Simulation summary

With GGA-PBEsol, we obtain for SnPb₄S₂Se₃ [Imm2] (remark: doubtful: the cell and its end members may not have kept one structure) an energy of mixing from Pb5S2Se3 and Sn5S2Se3 in the Immm structure of 4.973 meV/atom.